Calculated properties

CsGaSe3 in P21/c, N on Se's site, site 4e at 0.05 0.68 0.86 / r²SCAN+rVV10 with HSE06 band edges / zero-phonon transition energy for hole capture by the q = -1 defect 1.62 eV / classical barrier height E_b for nonradiative h⁺ capture at q = -1 0.04 eV
BiCuO2 in P21/m, No. 11, native Bi interstitial (Bi_i) / r²SCAN+rVV10 with HSE06 band edges (remark: further charges may be stable) / zero-phonon transition energy for hole capture by the q = -1 defect 1.46 eV / relaxation energy for hole capture in charge state -1 0.41 eV / average phonon energy ⟨ħω⟩ for hole trapping at a defect of charge -1 26 meV / classical barrier height E_b for nonradiative h⁺ capture at q = -1 0.67 eV / vertical emission energy for radiative hole capture by the -1 state 1.05 eV / full width at half maximum of the emission band at room temperature for hole capture at charge -1 0.36 eV
2H-carborundum, B incorporated on the C sublattice (BC) / HSE06 (remark: further charges may be stable) / zero-phonon line for electron capture in charge state 0 2.54 eV / relaxation energy for electron capture in charge state 0 0.38 eV / average phonon energy for electron capture in charge state 0 87 meV / lower limit of the Huang-Rhys parameter for electron capture at q = 0 4.4 / classical barrier for nonradiative electron capture in the 0 charge state 3.09 eV / luminescence band maximum for radiative capture of an electron by the defect with charge 0 2.17 eV
InAl3As4 in P-43m, No. 215, As-on-Al antisite defect (AsAl) / r²SCAN with HSE06 band edges / zero-phonon line for electron capture in charge state +1 1.22 eV / relaxation energy for electron capture in charge state +1 0.18 eV / average phonon energy for electron capture in charge state +1 30 meV / lower limit of the Huang-Rhys parameter for electron capture at q = +1 6.0 / classical barrier for nonradiative electron capture in the +1 charge state 1.55 eV / luminescence band maximum for radiative capture of an electron by the defect with charge +1 1.05 eV
Sr4Bi2O9 in P21/c, No. 14, Bi vacancy defect (VBi), Wyckoff position 2b at (0.5, 0, 0) / r²SCAN with HSE06 band edges (remark: further charges may be stable) / zero-phonon transition energy for hole capture by the q = 0 defect 1.19 eV / relaxation energy for hole capture in charge state 0 0.77 eV
BeCN2 in I-42d, Cu on Be's site / r²SCAN with HSE06 band edges / zero-phonon line for electron capture in charge state 0 3.52 eV / relaxation energy for electron capture in charge state 0 0.49 eV / average phonon energy for electron capture in charge state 0 118 meV / classical barrier for nonradiative electron capture in the 0 charge state 4.64 eV / luminescence band maximum for radiative capture of an electron by the defect with charge 0 3.03 eV / spectral width of the emission at room temperature (e⁻ capture, initial q = 0) 0.57 eV
triclinic magnesium pyrovanadate, Mo incorporated on the vanadium sublattice (Mo_V), crystallographic site 2i, (x, y, z) = (0.46, 0.15, 0.36) / r²SCAN with HSE06 band edges (remark: further charges may be stable) / zero-phonon transition energy for hole capture by the q = 0 defect 3.14 eV / relaxation energy for hole capture in charge state 0 0.63 eV / average phonon energy ⟨ħω⟩ for hole trapping at a defect of charge 0 84 meV / vertical emission energy for radiative hole capture by the 0 state 2.51 eV
Bi6HfO8(PO4)2 in C2, No. 5, native Hf interstitial (Hf_i) / r²SCAN with HSE06 band edges (remark: further charges may be stable) / zero-phonon transition energy for hole capture by the q = +3 defect 2.08 eV / relaxation energy for hole capture in charge state +3 1.26 eV / average phonon energy ⟨ħω⟩ for hole trapping at a defect of charge +3 32 meV / Huang–Rhys factor (lower bound) for hole capture in the +3 charge state 38.8 / classical barrier height E_b for nonradiative h⁺ capture at q = +3 0.13 eV / vertical emission energy for radiative hole capture by the +3 state 0.82 eV
ZnIn2TeSe3 in P1, No. 1, N incorporated on the Te sublattice (NTe) / r²SCAN+rVV10 with HSE06 band edges (remark: further charges may be stable) / zero-phonon line for electron capture in charge state 0 1.12 eV / relaxation energy for electron capture in charge state 0 0.35 eV / average phonon energy for electron capture in charge state 0 23 meV / lower limit of the Huang-Rhys parameter for electron capture at q = 0 15.4 / classical barrier for nonradiative electron capture in the 0 charge state 0.41 eV / luminescence band maximum for radiative capture of an electron by the defect with charge 0 0.77 eV
Ca4AsPO in I4mm, C on P's site / r²SCAN with HSE06 band edges / zero-phonon line for electron capture in charge state 0 1.05 eV / relaxation energy for electron capture in charge state 0 0.42 eV / average phonon energy for electron capture in charge state 0 32 meV / lower limit of the Huang-Rhys parameter for electron capture at q = 0 13.1 / classical barrier for nonradiative electron capture in the 0 charge state 0.24 eV / luminescence band maximum for radiative capture of an electron by the defect with charge 0 0.63 eV
ferroelectric lithium metaniobate in R3c, No. 161, Sb incorporated on the Nb sublattice (SbNb) / DD-RSH-CAM / zero-phonon line for electron capture in charge state +1 4.43 eV / relaxation energy for electron capture in charge state +1 1.63 eV / average phonon energy for electron capture in charge state +1 58 meV / lower limit of the Huang-Rhys parameter for electron capture at q = +1 28.2 / classical barrier for nonradiative electron capture in the +1 charge state 1.20 eV / luminescence band maximum for radiative capture of an electron by the defect with charge +1 2.80 eV
AgPO3 in P21/c, interstitial Li / r²SCAN with HSE06 band edges (remark: further charges may be stable) / zero-phonon transition energy for hole capture by the q = 0 defect 3.14 eV / relaxation energy for hole capture in charge state 0 1.29 eV / average phonon energy ⟨ħω⟩ for hole trapping at a defect of charge 0 43 meV / classical barrier height E_b for nonradiative h⁺ capture at q = 0 0.67 eV / vertical emission energy for radiative hole capture by the 0 state 1.85 eV / full width at half maximum of the emission band at room temperature for hole capture at charge 0 0.67 eV